First-principles data

With GGA-PBE, we obtain for LiPt2 (space group Fd-3m) a cell volume (24 atoms) of 411.4 Å³.
With r²SCAN, we obtain for Sr6Sn2N (space group Fm-3m) a unit cell volume of 1179 Å³ and a number of formula units Z of 4.
Calculations on Ca2MgNi2 (space group Immm) with r²SCAN yield a unit cell volume (Z = 2) of 209.0 Å³.
Calculations on Sr4La12Ni16Sn29Sb3 (space group Cmm2) with r²SCAN yield a unit-cell volume of 3041 Å³ and a number of formula units Z of 2.
Calculations on Pt (platinum) with GFN1-xTB (tight binding) yield a cell volume V (4 atoms) of 69.13 Å³.
With MACE-MPA-0 (machine-learned potential), we obtain for Sn2BiNbO6 (space group Pmm2) a volume of the unit cell of 175.6 Å³, a number of formula units Z of 1 and a volume per atom of 17.56 Å³.
Calculations on CuNO3 (copper(I) nitrate) (space group R-3c) with PBEsol+U yield a cell volume (hexagonal axes, 30 atoms) of 310.0 Å³.
With r²SCAN+rVV10, we obtain for C15H16BrNO5 (space group P-1) a unit cell volume of 749.4 Å³, a number of atoms in the cell of 76 and a volume per atom of 9.860 Å³.
With r²SCAN, we obtain for Zr26AuP27 (space group Fm-3m) a cell volume (216 atoms) of 4013 Å³.
With GAM, we obtain for Sr3Nb2TiO9 (space group P-3m1) a unit cell volume of 197.6 Å³ and a number of formula units Z of 1.
With r²SCAN, we obtain for layered perovskite Ca3Ti2O7 a unit-cell volume of 570.7 Å³ and a number of formula units Z of 4.
With r²SCAN, we obtain for ordered Sn0.875Si0.125 (space group P3m1) a unit cell volume of 265.9 Å³ and a number of atoms in the cell of 8.